Simulation summary

BaNdGaO4 (P212121), K on Ba's site, in the growth that favours it most by r2SCAN with HSE06 band edges -> formation energy in the +1 charge state with the Fermi level at the valence band maximum 1.08 eV, formation energy in the 0 charge state with the Fermi level at the valence band maximum 1.42 eV, formation energy in the -1 charge state with the Fermi level at the valence band maximum 2.32 eV
W3Se4S2 (P-6m2), vacant S site (Va_S), in the growth that favours it most by r2SCAN+rVV10 with HSE06 band edges (remark: further charges may be stable; The perfect crystal gains by a distortion that a defect or a carrier set off in another calculation, so it is probably unstable at 0 K, and these numbers are for the undistorted form) -> formation energy in the 0 charge state with the Fermi level at the valence band maximum 2.34 eV, formation energy in the -1 charge state with the Fermi level at the valence band maximum 3.24 eV, formation energy in the -2 charge state with the Fermi level at the valence band maximum 4.92 eV
Pb2(SO4)F2 (C2/c), Dy on Pb's site, in the growth that favours it most by r2SCAN with HSE06 band edges -> formation energy in the +1 charge state with the Fermi level at the valence band maximum -1.67 eV, formation energy in the 0 charge state with the Fermi level at the valence band maximum 2.57 eV, formation energy in the -1 charge state with the Fermi level at the valence band maximum 6.40 eV
Te2O3F2 (P-1), vacant F site (Va_F), site 2i at 0.39 0.8 0.52, in the growth that favours it most by r2SCAN+rVV10 with HSE06 band edges (remark: further charges may be stable) -> formation energy in the +1 charge state with the Fermi level at the valence band maximum -1.60 eV, formation energy in the 0 charge state with the Fermi level at the valence band maximum 1.37 eV, formation energy in the -1 charge state with the Fermi level at the valence band maximum 4.11 eV
Ca2Hf7O16 (R-3), O vacancy, site 6c at 0 0 0.43, in the growth that favours it most by r2SCAN with HSE06 band edges (remark: further charges may be stable) -> formation energy in the +2 charge state with the Fermi level at the valence band maximum -7.60 eV, formation energy in the +1 charge state with the Fermi level at the valence band maximum -3.33 eV
CuCaSF (P4/nmm), Cu-on-Ca antisite (Cu_Ca), in the growth that favours it most by r2SCAN with HSE06 band edges -> formation energy in the -3 charge state with the Fermi level at the valence band maximum 8.47 eV
Al2Si2O7 (C2/c), Al vacancy, in the growth that favours it most by r2SCAN with HSE06 band edges -> formation energy in the +1 charge state with the Fermi level at the valence band maximum 4.92 eV, formation energy in the 0 charge state with the Fermi level at the valence band maximum 6.75 eV, formation energy in the -2 charge state with the Fermi level at the valence band maximum 10.80 eV, formation energy in the -3 charge state with the Fermi level at the valence band maximum 14.36 eV
Al3CuAs2Se2 (P-4m2), vacant As site (Va_As), in the growth that favours it most by r2SCAN with HSE06 band edges (remark: further charges may be stable) -> formation energy in the +1 charge state with the Fermi level at the valence band maximum 3.09 eV, formation energy in the 0 charge state with the Fermi level at the valence band maximum 4.40 eV, formation energy in the -1 charge state with the Fermi level at the valence band maximum 4.99 eV, formation energy in the -2 charge state with the Fermi level at the valence band maximum 6.94 eV, formation energy in the -3 charge state with the Fermi level at the valence band maximum 9.03 eV
Ca2Se3O8 (P-1), F substituting for O (F_O), site 2i at 0.25 0.07 0.96, in the growth that favours it most by r2SCAN with HSE06 band edges -> formation energy in the +1 charge state with the Fermi level at the valence band maximum -1.05 eV, formation energy in the 0 charge state with the Fermi level at the valence band maximum 1.52 eV, formation energy in the -1 charge state with the Fermi level at the valence band maximum 4.36 eV
scheelite-type WSrO4, La substituting for Sr (La_Sr), in the growth that favours it most by r2SCAN with HSE06 band edges (remark: further charges may be stable) -> formation energy in the +1 charge state with the Fermi level at the valence band maximum -4.15 eV, formation energy in the 0 charge state with the Fermi level at the valence band maximum 0.50 eV
ordered Ga1.75Al0.25O3 (P-1), Ga-on-Al antisite (Ga_Al), in the growth that favours it most by r2SCAN with HSE06 band edges -> formation energy in the 0 charge state with the Fermi level at the valence band maximum 0.11 eV
Ga5Bi3O12 (Ia-3d), Sn substituting for Bi (Sn_Bi), in the growth that favours it most by r2SCAN with HSE06 band edges -> formation energy in the +1 charge state with the Fermi level at the valence band maximum -0.37 eV, formation energy in the 0 charge state with the Fermi level at the valence band maximum 2.25 eV, formation energy in the -1 charge state with the Fermi level at the valence band maximum 4.41 eV